Computed values

r2SCAN meta-GGA gives Cu6GeSi (space group No. 123) a DOS at the Fermi level of 0.31 per eV per atom.
r2SCAN meta-GGA predicts that scandium monoselenide (ScSe) (space group No. 194) has a DOS at the Fermi level of 0.27 per eV per atom.
r2SCAN meta-GGA gives Ti4CuGe3 (space group No. 140) a DOS at the Fermi level of 0.71 per eV per atom.
r2SCAN meta-GGA predicts that CoNi2Sn4 (space group No. 12) has a DOS at the Fermi level of 0.50 per eV per atom.
r2SCAN meta-GGA predicts that Ba2PtSi (space group No. 11) has a DOS at the Fermi level of 0.46 per eV per atom.
r2SCAN meta-GGA gives MgCrN2 (space group No. 33) a DOS at the Fermi level of 0.11 per eV per atom.
r2SCAN+rVV10 gives Y3SbTe2 (space group No. 71) a DOS at the Fermi level of 0.47 per eV per atom.
r2SCAN meta-GGA gives Sr3Mg4Ga4 (space group No. 71) a DOS at the Fermi level of 0.61 per eV per atom.